Simulation summary

Within DFT-r2SCAN, RaSbO3 [Fm-3m] is found to have a unit cell volume of 630.0 Å³ and a number of atoms in the cell of 40.